Computed values

compound, symmetry, functional, result
Rb₂LiAg₃F₁₂, R3̄, r2SCAN, mean Bader basin volume (Rb) 26.0 Å³; mean Bader basin volume (Li) 3.0 Å³; mean Bader basin volume (Ag) 13.8 Å³; mean Bader basin volume (F) 14.7 Å³
KBaIrH₆, F4̄3m, r2SCAN, mean Bader basin volume (K) 20.0 Å³; mean Bader basin volume (Ba) 27.5 Å³; mean Bader basin volume (Ir) 19.6 Å³; mean Bader basin volume (H) 10.2 Å³
Cu2Ag3Zn7, P2/m, r2SCAN, mean Bader basin volume (Cu) 13.2 Å³; mean Bader basin volume (Ag) 17.4 Å³; mean Bader basin volume (Zn) 14.1 Å³
C16H6Cu2N16, P21/c, r²SCAN+rVV10, mean Bader basin volume (Cu) 10.0 Å³; mean Bader basin volume (C) 8.1 Å³; mean Bader basin volume (N) 17.4 Å³; mean Bader basin volume (H) 5.3 Å³
TaW₄Si₁₀, I4/mmm, r2SCAN, mean Bader basin volume (Ta) 13.5 Å³; mean Bader basin volume (W) 15.3 Å³; mean Bader basin volume (Si) 13.0 Å³
C₆H₁₄N₂O₁₀, P1̄, r²SCAN+rVV10, mean Bader basin volume (C) 6.1 Å³; mean Bader basin volume (H) 3.2 Å³; mean Bader basin volume (O) 15.8 Å³; mean Bader basin volume (N) 6.8 Å³
ThInH, Cmcm, r2SCAN, mean Bader basin volume (Th) 24.4 Å³; mean Bader basin volume (In) 27.9 Å³; mean Bader basin volume (H) 7.5 Å³
MgInGa₄, F4̄3m, r2SCAN, mean Bader basin volume (Mg) 8.1 Å³; mean Bader basin volume (In) 25.3 Å³; mean Bader basin volume (Ga) 21.2 Å³
Pb₂CuPaS₅, Cmc2₁, r2SCAN, mean Bader basin volume (Pb) 24.9 Å³; mean Bader basin volume (Cu) 13.4 Å³; mean Bader basin volume (Pa) 18.6 Å³; mean Bader basin volume (S) 27.1 Å³
Nb₅Rh₆Au, Immm, r2SCAN, mean Bader basin volume (Nb) 13.3 Å³; mean Bader basin volume (Rh) 17.1 Å³; mean Bader basin volume (Au) 17.8 Å³
EuYbI₄, P2/m, r²SCAN+rVV10, mean Bader basin volume (Eu) 21.9 Å³; mean Bader basin volume (Yb) 18.1 Å³; mean Bader basin volume (I) 51.4 Å³
UPdSb₂, P4/nmm, r2SCAN, mean Bader basin volume (U) 22.1 Å³; mean Bader basin volume (Pd) 18.7 Å³; mean Bader basin volume (Sb) 27.0 Å³
Cu₂SnO₃, Imm2, r2SCAN, mean Bader basin volume (Cu) 12.7 Å³; mean Bader basin volume (Sn) 13.6 Å³; mean Bader basin volume (O) 13.0 Å³
V₂CoPt₆, Fmmm, r2SCAN, mean Bader basin volume (V) 8.8 Å³; mean Bader basin volume (Co) 10.1 Å³; mean Bader basin volume (Pt) 17.0 Å³
CaNi₅Ge₃, P4/mbm, r2SCAN, mean Bader basin volume (Ca) 13.1 Å³; mean Bader basin volume (Ni) 12.2 Å³; mean Bader basin volume (Ge) 17.2 Å³
Mg3PdPt2In3, P-62m, r2SCAN, mean Bader basin volume (Mg) 6.2 Å³; mean Bader basin volume (Pd) 23.4 Å³; mean Bader basin volume (Pt) 30.7 Å³; mean Bader basin volume (In) 21.6 Å³
SnBS3, P21/c, r²SCAN+rVV10, mean Bader basin volume (Sn) 25.7 Å³; mean Bader basin volume (B) 3.5 Å³; mean Bader basin volume (S) 25.2 Å³
α-MnTe, P6₃/mmc, r²SCAN+rVV10, mean Bader basin volume (Mn) 13.5 Å³; mean Bader basin volume (Te) 34.6 Å³
LaRhGa4, Pmma, r2SCAN, mean Bader basin volume (La) 22.4 Å³; mean Bader basin volume (Rh) 19.8 Å³; mean Bader basin volume (Ga) 17.8 Å³
Ti₄CuGa₃, P4/mmm, r2SCAN, mean Bader basin volume (Ti) 11.7 Å³; mean Bader basin volume (Cu) 17.3 Å³; mean Bader basin volume (Ga) 19.0 Å³
Ba₅Ir₂, C2/c, r2SCAN, mean Bader basin volume (Ba) 36.1 Å³; mean Bader basin volume (Ir) 43.1 Å³
Sr7GeN6, Pbcn, r2SCAN, mean Bader basin volume (Sr) 18.8 Å³; mean Bader basin volume (Ge) 9.9 Å³; mean Bader basin volume (N) 20.2 Å³
CaCo₂SiAs, I4mm, r2SCAN, mean Bader basin volume (Ca) 12.6 Å³; mean Bader basin volume (Co) 13.8 Å³; mean Bader basin volume (Si) 16.1 Å³; mean Bader basin volume (As) 20.7 Å³
Sc6Sb3As2Se, C2/m, r2SCAN, mean Bader basin volume (Sc) 11.7 Å³; mean Bader basin volume (Sb) 36.6 Å³; mean Bader basin volume (As) 31.7 Å³; mean Bader basin volume (Se) 30.8 Å³
Cs₂AgAlCl₆, P3̄m1, r²SCAN+rVV10, mean Bader basin volume (Cs) 37.7 Å³; mean Bader basin volume (Ag) 19.2 Å³; mean Bader basin volume (Al) 4.2 Å³; mean Bader basin volume (Cl) 30.0 Å³
Tb₄ZrAl₁₅, R3̄m, r2SCAN, mean Bader basin volume (Tb) 17.4 Å³; mean Bader basin volume (Zr) 17.3 Å³; mean Bader basin volume (Al) 19.2 Å³
Ba2Ga5Ge3, Ibam, r2SCAN, mean Bader basin volume (Ba) 26.1 Å³; mean Bader basin volume (Ga) 20.4 Å³; mean Bader basin volume (Ge) 24.8 Å³
Ca2Au6Si, Fm-3m, r2SCAN, mean Bader basin volume (Ca) 13.3 Å³; mean Bader basin volume (Au) 24.5 Å³; mean Bader basin volume (Si) 9.5 Å³
Sc₃MgIr₈, P3m1, r2SCAN, mean Bader basin volume (Sc) 10.6 Å³; mean Bader basin volume (Mg) 5.8 Å³; mean Bader basin volume (Ir) 20.0 Å³
ZrPd₂Al₅, I4/mmm, r2SCAN, mean Bader basin volume (Zr) 16.6 Å³; mean Bader basin volume (Pd) 23.1 Å³; mean Bader basin volume (Al) 12.7 Å³
Mg₆CuAu₅, Cmmm, r2SCAN, mean Bader basin volume (Mg) 5.7 Å³; mean Bader basin volume (Cu) 21.7 Å³; mean Bader basin volume (Au) 30.0 Å³
MgMoRh₆, P4/mmm, r2SCAN, mean Bader basin volume (Mg) 4.9 Å³; mean Bader basin volume (Mo) 12.3 Å³; mean Bader basin volume (Rh) 15.9 Å³